formula	space group	method	average bond length from Sb to its 2 closest atoms [angstrom]
BaSb2Bi	C2/m	r2SCAN	2.885